1. FeGe2 in Fmmm: PBEsol+DMFT Sommerfeld coefficient γ 25.359 mJ/(mol K²)
2. NiPtCa2N in P4/mmm: PBEsol+DMFT Sommerfeld coefficient γ 8.475 mJ/(mol K²)
3. CuAg2Co in R3m: PBEsol+DMFT Sommerfeld coefficient γ 89.60 mJ/(mol K²)
4. V2MgO4 in Cmcm: PBEsol+DMFT (remark: not the ground state) Sommerfeld coefficient γ 74.55 mJ/(mol K²)
5. PdMoHf2 in Cmmm: PBEsol+DMFT Sommerfeld coefficient γ 7.100 mJ/(mol K²)
6. ordered Hf0.5Ti0.5B2 in P6/mmm: PBEsol+DMFT Sommerfeld coefficient γ 0.858 mJ/(mol K²)
7. MgCoSb in F-43m: PBEsol+DMFT Sommerfeld coefficient γ 9.972 mJ/(mol K²)
8. Mo3HfC2N2 in C2/m: PBEsol+DMFT Sommerfeld coefficient γ 4.648 mJ/(mol K²)
9. VRh in Pm-3m: PBEsol+DMFT Sommerfeld coefficient γ 26.08 mJ/(mol K²)
10. NiFeCo2Zr2 in C2/m, using the Zr2Co2NiPd cell parameters: PBEsol+DMFT Sommerfeld coefficient γ 34.140 mJ/(mol K²)
11. AuRhMg2 in Fm-3m: PBEsol+DMFT Sommerfeld coefficient γ 5.704 mJ/(mol K²)
12. Ga9Mn3Y in C2/m, +1.5% axial strain in the [001] direction: PBEsol+DMFT Sommerfeld coefficient γ 60.88 mJ/(mol K²)
13. NiInSb in F-43m: PBEsol+DMFT Sommerfeld coefficient γ 3.003 mJ/(mol K²)
14. Al2Ag2Co in R3m: PBEsol+DMFT Sommerfeld coefficient γ 15.570 mJ/(mol K²)
15. D019 Co3W in P63/mmc, (10-10) biaxial strain, ε = +0.8%: PBEsol+DMFT Sommerfeld coefficient γ 18.364 mJ/(mol K²)
16. Ni2B in I4/mcm: PBEsol+DMFT Sommerfeld coefficient γ 5.523 mJ/(mol K²)
17. W6V5Ta in Immm: PBEsol+DMFT Sommerfeld coefficient γ 25.33 mJ/(mol K²)
18. VHf2C3 in I4/mmm, (001) slab, film thickness 13.3 Å: PBEsol+DMFT Sommerfeld coefficient γ 4.950 mJ/(mol K²)
19. Ti3W2C5 in P-6m2: PBEsol+DMFT Sommerfeld coefficient γ 18.43 mJ/(mol K²)
20. ErCrO4 in I41/a, (001) surface, 5.6 Å film: PBEsol+DMFT Sommerfeld coefficient γ 40.074 mJ/(mol K²)
21. WV2TiN2 in Imm2: PBEsol+DMFT Sommerfeld coefficient γ 13.248 mJ/(mol K²)
22. TiWNb2O8 in Cmmm: PBEsol+DMFT Sommerfeld coefficient γ 17.32 mJ/(mol K²)
23. Sc3CoGa3Ge2 in P-62m, -1.5% uniaxial strain along [1-100]: PBEsol+DMFT Sommerfeld coefficient γ 6.543 mJ/(mol K²)
24. Ta2TiSi2 in P4/mbm: PBEsol+DMFT Sommerfeld coefficient γ 3.005 mJ/(mol K²)